{"compound": "NbP2O7", "space_group": "P21", "system": "at 600 K", "method": "r²SCAN", "lattice thermal conductivity [W m-1 K-1]": 1.4, "κ_L (isotopically pure) [W m-1 K-1]": 1.4, "phonon thermal conductivity for a grain size of 100 nm [W m-1 K-1]": 1.3, "lattice contribution to the thermal diffusivity [mm²/s]": 0.55, "isochoric heat capacity Cv [MJ/(m³ K)]": 2.51, "anharmonic linewidth/frequency (heat-capacity-weighted, %)": 4.9}
{"compound": "PbO2", "space_group": "I41/amd", "system": "at 300 K", "method": "r²SCAN", "lattice contribution to the thermal conductivity parallel to a [W m-1 K-1]": 5.5, "κ_L along b [W m-1 K-1]": 5.5, "lattice part of the thermal conductivity along c [W m-1 K-1]": 2.7}